DFT results

r²SCAN predicts that orthorhombic Ru$_3$Ir intermetallic [Pmm2] has a near-Fermi-level density of states (DOS, window half-width ≈ 0.2 eV) of 0.779 states/eV per atom, a ⟨v$_F$⟩ of 6.050 10⁵ m/s, a direction-averaged ω$_p$ of 8.288 eV and a direction-averaged ρλ of 4.999 10⁻¹⁶ Ω m².
r²SCAN predicts that YSc2Zn2 [P4/mbm] has a plasma frequency of 2.54 eV, an RMS Fermi velocity of 3.01 ×10⁵ m/s, a λ × ρ$_0$ of 26.0 ×10⁻¹⁶ Ω m², a minimum plasma energy ħω_p of 1.80 eV, a maximum Drude plasma frequency of 3.58 eV and an electrical resistivity times electron mean free path (ρ·λ) for transport along the best axis of 14.5 ×10⁻¹⁶ Ω m².
r²SCAN gives a (010)-oriented monoclinic MgSeO$_3$·2H$_2$O surface [P2$_1$/c] (top layer H (out of OH), then H, O (out of MgSeOH), O, O, MgSeH (out of MgSeOH), O, O (out of OH) and H) a position of filled surface states above the valence band edge of 0.80 eV and a mean in-plane tensile surface stress of 0.1 N/m.
r2SCAN with HSE06 band edges predicts that interstitial H in B2CS [I-42d] has an unpaired electron number in the q = +1 state of 0.00, an unpaired electron number in the q = 0 state of 1 and an unpaired electron number in the q = -1 state of 0.00.
r2SCAN with HSE06 band edges gives α-FeSi2 on c-BN(110) (remark: this method failed its lab check) an electron barrier height of 2.90 eV and a hole barrier height of 2.88 eV.
r²SCAN gives rhombohedral LaPdGa$_2$ intermetallic [R-3m] a bare Drude plasma energy of 4.37 eV, a smallest eigenvalue of the unscreened plasma frequency tensor of 2.57 eV, a lowest bulk plasmon energy of 12.97 eV, a plasmonic quality factor −ε$_1$/ε$_2$ at 633 nm of 0.46, a fraction of incident sunlight absorbed by an opaque specimen of 40 % and a fraction of daylight transmitted by a 10-nm-thick film of 40 %.
r2SCAN+rVV10 predicts that orthorhombic manganese scandium indium telluride (MnScInTe$_3$) [Cmcm] has a magnitude of C$_Q$(Sc) of 7.67 MHz, a frequency of the uppermost Sc NQR line of 1.63 MHz, a V$_{zz}$(In) of -1.49 ×10²¹ V/m², an EFG asymmetry (In) of 0.97, a magnitude of C$_Q$(In) of 27.9 MHz and a frequency of the uppermost In NQR line of 4.28 MHz.
r²SCAN predicts that dilute-limit Ge incorporation in cubic manganese gold antimonide (MnAuSb) [F-43m] (remark: it replaces Sb; with a chemical potential of 0.0 eV for the replaced atom) has an impurity solution energy relative to its pure element of 0.00 eV.